| formula | symmetry | functional | remark | result |
|---|---|---|---|---|
| orthorhombic Al$_2$Ti$_2$NiCoRh$_2$ | Cmmm | DFT-PBE | doubtful; another spin order may be lower | total spin moment per formula unit 0.62 μB |
| trigonal Ni$_9$Mg$_{10}$O$_{21}$ | P-3c1 | r²SCAN+U | the magnetic order is undecided | total spin moment 10.0 μB per formula unit |
| Sr2GaNbO6 | I4/m | DFT-HSE06 | - | net magnetic moment 0.00 μB per formula unit |
| orthorhombic InAlCoMn | Imma | DFT (LDA) | another spin order may be lower | net magnetic moment 2.55 μB/formula unit |